Computed values

crystal; symmetry; functional; remark; result
RbErS₂; R3̄m; HSE06 hybrid DFT; 4f levels left out; calculated least direct gap 3.94 eV
YPdGa; Pnma; r2SCAN meta-GGA; -; "density 7.49 g/cm³; cohesive energy 4.63 eV/atom; states at Fermi level 0.56 per eV per atom"
Mn₂NiBe; P4mm; r2SCAN+rVV10; -; volume 11.1 Å³/atom
Ti2H; Pmmm; r2SCAN meta-GGA; -; calculated band gap 0.00 eV